Simulation summary

## Ho3O3Sb [C2/m, no. 12]
r²SCAN results
hole effective mass along [010]: 0.11 m_e
hole effective mass along a direction 11° from [101]: 2.1 m_e
hole effective mass along a direction 3° from [10−1]: 7.0 m_e

## Pd2ZrO6 [P-31m], at 300 K
r²SCAN results
50% quantile of the κL-weighted phonon frequency distribution: 93 cm^-1
90% quantile of the κL-weighted phonon frequency distribution: 206 cm^-1

## Ti3NiIr2Ga2Al [Amm2]
r²SCAN results
K0: 187 GPa

## cubic CdF2(111) with a body-centered cubic Mo(111) overlayer
r2SCAN+rVV10 with HSE06 band edges results
remark: this method failed a lab check: a barrier's change between two metals on one substrate
Ec − EF at the interface: 0.936 eV
EF − Ev at the interface: 4.29 eV

## CSe2 [P4_2/mnm, no. 136], P = 3 GPa
r2SCAN+rVV10 results
remark: without LO-TO splitting
highest optical phonon frequency at Γ: 1299 cm^-1

## Br2F4KSb [P4_2/m, no. 84]
r²SCAN results
potassium electric field gradient (Vzz): 0.131 ×10²¹ V/m²
EFG asymmetry parameter η at the K site: 0.00
absolute value of eQV_zz/h at the potassium nucleus: 0.190 MHz
maximum potassium nuclear quadrupole resonance (NQR) frequency: 0.095 MHz
antimony electric field gradient (Vzz): -6.01 ×10²¹ V/m²
EFG asymmetry parameter η at the Sb site: 0.14

## AlCa2Ga6 [P-3m1, no. 164]
r²SCAN results
colour parameter L*: 86
CIELAB a*: -2
CIELAB b*: 1
CIELAB chroma C*: 2

## (10-11) Au2MgScSi2 surface [P-6m2, no. 187], terminated by a half layer of Au, with Si beneath
r²SCAN results
work function φ: 4.23 eV

## Pt21Ru3Y8 [Fm-3m, no. 225]
r²SCAN results
remark: the magnetic order is undecided
net magnetic moment μ: 0.04 Bohr magnetons per atom

## BaCaAuBi [F-43m]
r2SCAN+rVV10 results
Ba 5p PDOS per atom integrated over occupied states: 6.0
band center ε_5p − E_VBM of occupied Ba states: -13.59 eV
Au 5d PDOS per atom integrated over occupied states: 9.9
band center ε_5d − E_VBM of occupied Au states: -3.81 eV
Bi 6s PDOS per atom integrated over occupied states: 1.8
band center ε_6s − E_VBM of occupied Bi states: -10.12 eV

## Cr2Ni3Rh4 [C2/m, no. 12]
r²SCAN results
remark: metallic, and in good metals electrons carry most of the heat
Pugh's ductility index (B/G): 1.79
longitudinal sound velocity vL: 5.88 km s⁻¹
speed of sound (transverse waves): 3.33 km s⁻¹
mean acoustic wave velocity: 3.70 km s⁻¹
TD: 473 K
minimum lattice thermal conductivity: 1.3 W/mK

## AsCu2S2Se [Cmc2_1, no. 36]
r²SCAN results
formation energy: -0.20 eV/atom

## Ge2Sc3Se3 [I4/mmm, no. 139]
r²SCAN results
net magnetic moment μ: 0.00 Bohr magnetons per atom

## Ba2IrNiO6 [Fm-3m], +3% biaxial strain in the (001) plane, other dimensions held
GGA-PBEsol results
calculated band gap: 0.00 eV

## BaSi2P2 [P42mc], S on P's site, in the growth that favours it most
r2SCAN with HSE06 band edges results
remark: further charges may be stable
formation energy (charge +1, Fermi level at VBM): 0.46 eV

## Mn4V3W [Pmmm, no. 47], neutral Mn antisite on the vanadium site (Mn_V) (8-fold site), pure-element reservoirs, 32-atom supercell
GGA-PBEsol results
ΔEf: 0.89 eV